Calculated properties

## PdAuAl4 in P4/mmm
r2SCAN results
bulk modulus B: 118 GPa